compound  space group  theory  result
Pb3MnO4  P63/m, #176  r2SCAN+U+rVV10  volume of the unit cell (16 atoms) 326.1 Å³
BaTeSe2  P4mm  PET-OMat-S (machine-learned potential)  cell volume V (4 atoms) 130.2 Å³
tungsten digermanide  I4/mmm, #139  PET-MAD-S 1.6 (machine-learned potential)  conventional cell volume (6 atoms) 90.12 Å³; volume per atom 15.02 Å³
YMg2N2  P-3m1, #164  vdW-DF-cx  conventional cell volume (Z = 1) 65.25 Å³; volume per atom 13.05 Å³
Cu3Pt9Al4  Amm2, #38  PBEsol  unit cell volume 446.3 Å³; number of atoms in the cell 32
TaW2SiMo2  I4/mmm, #139  HSE06  volume of the conventional unit cell (24 atoms) 370.7 Å³
WCoNi  C2, #5  SevenNet-l3i5 (machine-learned potential)  volume of the conventional unit cell (6 atoms) 73.95 Å³
PbCdSe2  Pmc21, #26  MACE-MPA-0 (machine-learned potential)  unit cell volume (8 atoms) 274.9 Å³
Cu8GeTeS5  Pmn21  r2SCAN  unit-cell volume (Z = 2) 503.7 Å³
LaPdTl  P-62m, #189  r2SCAN  unit cell volume (Z = 3) 221.4 Å³
La12Ir6Sn  Im-3, #204  r2SCAN  unit-cell volume 1138 Å³; number of formula units Z 2
AgIBr  Cm  LDA  cell volume 169.2 Å³; number of formula units Z 2
La2ScTiO6  P4/mmm  PBE  unit cell volume (Z = 1) 129.7 Å³
C18H10F6  P-1, #2  r2SCAN+rVV10  unit cell volume (34 atoms) 332.9 Å³
ZnCoSe2  P-4m2, #115  r2SCAN  unit cell volume (8 atoms) 175.8 Å³; volume per atom 21.98 Å³
yttrium dialuminide  P63/mmc, #194  PET-OMat-S (machine-learned potential)  cell volume 244.8 Å³; number of formula units Z 4
Ta3NbC3Si  Immm  r2SCAN  volume of the conventional unit cell 201.3 Å³; number of atoms in the cell 16
Hg2Ta2O7  Fd-3m, #227  r2SCAN  unit cell volume 1152 Å³; number of formula units Z 8
TiMoSi2  Pmn21, #31  SevenNet-l3i5 (machine-learned potential)  unit cell volume 116.5 Å³; number of formula units Z 2; volume per atom 14.56 Å³
FeCoNi2  Pmmm, #47  SevenNet-0 (machine-learned potential)  volume of the conventional unit cell 43.95 Å³; number of atoms in the cell 4
FeNi3B2  Fmm2, #42  SevenNet-l3i5 (machine-learned potential)  cell volume V (Z = 4) 209.8 Å³
CaIrInGa2Al  Pmma, #51  r2SCAN+SOC  volume of the unit cell (Z = 2) 232.5 Å³
Zr4ZnC2Bi  P-6m2  MACE-MPA-0 (machine-learned potential)  unit cell volume 143.8 Å³; number of formula units Z 1
BiMg2FeO6  R3, #146  r2SCAN+U  volume of the conventional unit cell (hexagonal axes, Z = 3) 333.6 Å³; volume per atom 11.12 Å³